When Hf15MoO32 (space group Cm) is calculated with r2SCAN, the cell volume (96 atoms) is 952.3 Å³. We ran PBEsol on Fe5Ni6Ga (space group C2/m) and found that its cell volume is 261.8 Å³ and its number of atoms in the cell is 24. We ran r2SCAN on CaMgPH (space group P4/nmm) and found that its cell volume is 139.8 Å³ and its number of formula units Z is 2. We ran LDA on AgAl4 (space group R-3m) and found that its cell volume (hexagonal axes) is 238.2 Å³ and its number of atoms in the cell is 15. We ran HSEsol on post-perovskite calcium iridate and found that its cell volume (20 atoms) is 219.3 Å³. We ran MACE-MPA-0 (machine-learned potential) on chalcopyrite copper aluminium disulphide (space group I-42d) and found that its cell volume is 301.2 Å³, its number of atoms in the cell is 16 and its volume per atom is 18.82 Å³. When Nb2Cu3Ni (space group P63/mmc) is calculated with PBEsol, the cell volume is 157.4 Å³ and the number of formula units Z is 2. We ran PBEsol on PbLaV2O5 (space group P4/mmm) and found that its cell volume is 112.1 Å³ and its number of formula units Z is 1. We ran LDA on WGe2 (space group I4/mmm) and found that its cell volume is 87.65 Å³ and its number of formula units Z is 2. We ran PBE on Pb3HfTi2O9 (space group P-3m1) and found that its cell volume (Z = 1) is 198.1 Å³ and its volume per atom is 13.21 Å³. When PbHg2Se2Te (space group P3m1) is calculated with SCAN+rVV10, the cell volume is 157.4 Å³ and the number of formula units Z is 1. When YMn6Ge6 (space group P6/mmm) is calculated with r2SCAN, the cell volume (13 atoms) is 189.0 Å³. When AuAl (space group P6/mmm) is calculated with HSE06, the cell volume is 116.0 Å³ and the number of formula units Z is 3. We ran HSE06 on Bi4MgO9 (space group P2/c) and found that its cell volume is 399.8 Å³ and its number of formula units Z is 2. When CsYbSe2 (space group P63/mmc) is calculated with r2SCAN, the cell volume (Z = 2) is 250.7 Å³. When LaNi2Ge2 (space group Fmmm) is calculated with PBEsol, the cell volume (20 atoms) is 337.7 Å³ and the volume per atom is 16.88 Å³. When CsCl-type zirconium cobalt is calculated with r2SCAN, the cell volume is 33.06 Å³, the number of formula units Z is 1 and the volume per atom is 16.53 Å³. We ran r2SCAN on Ti2Co2Cu2GaIn (space group P-4m2) and found that its cell volume is 107.7 Å³ and its number of atoms in the cell is 8. When K2MgCrF6 (space group I4/mmm) is calculated with r2SCAN+U, the cell volume (Z = 2) is 272.6 Å³ and the volume per atom is 13.63 Å³. When In5P4As (space group Imm2) is calculated with PBE+D3(BJ), the cell volume is 527.8 Å³, the number of formula units Z is 2 and the volume per atom is 26.39 Å³. When Sc3HfZrCN4 (space group P63mc) is calculated with r2SCAN, the cell volume (Z = 2) is 238.0 Å³. When EuF2 (space group Fm-3m) is calculated with AM05, the cell volume is 194.5 Å³ and the number of formula units Z is 4. We ran PBEsol on LaY3O6 (space group P3m1) and found that its cell volume (10 atoms) is 139.4 Å³ and its volume per atom is 13.94 Å³. When CrP2N5 (space group P1) is calculated with r2SCAN+rVV10, the cell volume is 300.5 Å³ and the number of formula units Z is 3.